First-principles data

Cs4HgCl6 in P4/mnc by r2SCAN+rVV10 => mean Bader effective charge QB of Cs 0.85 e, mean Bader effective charge QB of Hg 0.87 e, mean Bader effective charge QB of Cl -0.72 e
SrLaRh2O6 in Pmn21 by r²SCAN => volume 12 Å³/atom